DFT results

With r2SCAN, we obtain for O₈UV₂ [#35] a unit cell volume (Z = 4) of 567.2 Å³.

Calculations on ReFe4Ir [Cmmm] with r2SCAN yield a unit cell volume of 151.6 Å³ and a number of atoms in the cell of 12.

With GFN1-xTB (tight binding), we obtain for S₂Ti [#12] a unit cell volume of 504.7 Å³, a number of formula units Z of 8 and a volume per atom of 21.03 Å³.

With PET-OMAD-S (machine-learned potential), we obtain for Si₄Ti₃Zr [#6] a unit cell volume (8 atoms) of 122.0 Å³.

With r2SCAN, we obtain for cubic SrF2 [Fm-3m] a unit cell volume (12 atoms) of 193.8 Å³ and a volume per atom of 16.15 Å³.

With PET-OMat-S (machine-learned potential), we obtain for Al₂Hf [#191] a unit cell volume (3 atoms) of 53.06 Å³.

With r2SCAN, we obtain for AlCo₄Ni₅ [#65] a unit cell volume of 216.4 Å³, a number of atoms in the cell of 20 and a volume per atom of 10.82 Å³.

Calculations on Cr₂O₉W₂ [#167] with r2SCAN+U yield a unit cell volume (hexagonal axes, 78 atoms) of 824.5 Å³.